Task: estimate the r2SCAN+rVV10 result for K2LiLaBi2 in P-4m2.
Answer: total magnetic moment 0.00 μB per formula unit

Task: estimate the r2SCAN+rVV10 result for defect chalcopyrite cadmium thioaluminate.
Answer: magnetic moment 0.00 μB/formula unit